Simulation summary

crystal  symmetry  functional  unit cell volume [Å³]  number of atoms in the cell  volume per atom [Å³]
monoclinic Tl3Ru4O14  C2  r²SCAN  527.5  42  12.56